Simulation summary

We ran r2SCAN on monoclinic MoZrBaN₄ (space group P2₁/m, #11) and found that its electric field gradient Vzz at Ba is -21.1 ×10²¹ V/m², its EFG asymmetry (Ba) is 0.02, its magnitude of CQ(Ba) is 121 MHz, its highest Ba NQR frequency is 60.3 MHz, its electric field gradient Vzz at Zr is -9.38 ×10²¹ V/m² and its EFG asymmetry (Zr) is 0.19. We ran r2SCAN on a neutral Sc-site vacancy in hexagonal InSc₂ (space group P6₃/mmc, #194) (site 2c at 1/3 2/3 0.25, Sc-rich) and found that its formation energy E_f is 1.6 eV. We ran PBEsol on orthorhombic VMo₂TaSi₄ (space group Pmm2, #25) and found that its minimum optical phonon frequency ω_min at the Γ point (imaginary modes negative) is 42.57 cm^-1. When WMn2GaB4 (space group Pmmm) is calculated with r2SCAN, the total magnetic moment per atom is 0.5 μ_B/atom.